DFT results

We ran DFT (r2SCAN) on orthorhombic calcium zinc phosphide Ca2ZnP (Amm2, No. 38) and found that its states at the Fermi level per eV per atom of its element (Ca 3d) is 0.26, its states at the Fermi level per eV per atom of its element (Zn 3d) is 0.004 and its states at the Fermi level per eV per atom of its element (P 3p) is 0.032.